First-principles data

1. HfCuInSeS$_2$ [P2$_1$/m, no. 11]: GGA-PBEsol formation energy referenced to the P21/m phases of InCuHfSe$_3$ and InCuHfS$_3$ 11.44 meV per atom